DFT results

crystal, space group, functional, remark, magnetic moment [μB per atom]
MnFe3Al4, P4/mmm, HSE, doubtful: it relaxed to a cell whose proportions differ from the given one's by over 8%, 1.45
ScCoPtAl, F-43m, r²SCAN, -, 0.00
Ca7In3N2, Cmmm, r²SCAN, -, 0.00
SrCoAlO6, P-31c, r²SCAN, doubtful: two programs disagree under PBEsol, 0.44
V3Fe2Co3, Pm, GGA-PBEsol, doubtful, 0.00
Sr4ZnGa, P-1, r²SCAN, -, 0.00
NaNd3MnTi3O12, P1, r2SCAN+U, 4f moments left out, 0.00
Ho4BS3, R-3m, r²SCAN, 4f moments left out; the magnetic order is undecided, 0.07